[DFT-HSE06] tetragonal CrAl4 (I4/m): density of states within about 0.2 eV of the Fermi level = 0.227 states/eV per atom, spin polarisation near the Fermi level = -3.07 %, largest spin moment on one atom = 0.890 μB